Computed values

[r²SCAN+U+rVV10] tetragonal Fr2CrI4 in I4/mmm: cell volume V = 630.4 Å³, number of formula units Z = 2
[PET-OMAD-S (machine-learned potential)] monoclinic LaY2Ga3N6 in C2: cell volume V = 338.1 Å³, number of atoms in the cell = 24
[DFT (r2SCAN)] hexagonal WPt5 in P-62m: cell volume V (6 atoms) = 91.56 Å³
[HISS+SOC] hexagonal Sc3Pd2Ga4 in P-6: cell volume V = 155.3 Å³, number of formula units Z = 1
[r²SCAN+D4] Bi2GeS4 in R3m: cell volume V (hexagonal axes) = 523.9 Å³, number of formula units Z = 3
[MACE-MPA-0 (machine-learned potential)] tetragonal CoB in I41/amd: cell volume V (Z = 8) = 125.7 Å³
[DFT (r2SCAN)] SrCu2O2 in I41/amd: cell volume V = 292.0 Å³, number of atoms in the cell = 20
[DFT (r2SCAN)] hexagonal NbWPt6 in P-6m2: cell volume V = 123.7 Å³, number of atoms in the cell = 8
[PET-OMat-S (machine-learned potential)] ZrHfO4 in P-4m2: cell volume V = 68.40 Å³, number of formula units Z = 1, volume per atom = 11.40 Å³
[hybrid DFT (HSE06)] monoclinic Cu20Fe2O13 in C2: cell volume V = 947.8 Å³, number of formula units Z = 2
[DFT (r2SCAN)] YHf4N4 in I4/m: cell volume V (18 atoms) = 242.8 Å³
[PET-OMat-S (machine-learned potential)] tetragonal Pd4Pt5 in I4/mmm: cell volume V (Z = 2) = 277.5 Å³, volume per atom = 15.42 Å³
[DFT-PBEsol] rhombohedral Sc3O in R-3c: cell volume V (hexagonal axes) = 412.2 Å³, number of formula units Z = 6
[DFT (r2SCAN)] orthorhombic Ta2Ru in Fmmm: cell volume V = 197.7 Å³, number of atoms in the cell = 12, volume per atom = 16.47 Å³
[PBEsol0+SOC] trigonal ordered MgS0.5Te0.5 in P3m1: cell volume V = 327.3 Å³, number of atoms in the cell = 12
[SevenNet-0+D3(BJ) (machine-learned potential)] orthorhombic Mg6SiGe2 in Immm: cell volume V = 375.9 Å³, number of formula units Z = 2